Calculated properties

Task: estimate the r²SCAN+rVV10 result for K2AuBi in P-3m1.
Answer: volume 39 Å³/atom

Q: What does DFT-PBEsol give for Al₂ScGaN₄ in R3̄m, rhombohedral?
A: The E_f is -1.2 eV/atom.

Task: estimate the DFT-HSE06 result for RbSbB₆O₁₂ in R3̄, rhombohedral.
Answer: calculated band-gap energy 6.5 eV

Task: estimate the SevenNet-0 (machine-learned potential) result for anti-NiAs-type NbN ((0001) in-plane biaxial strain of +1%) (remark: without LO-TO splitting).
Answer: maximum zone-center phonon frequency (no LO-TO splitting) 475 cm^-1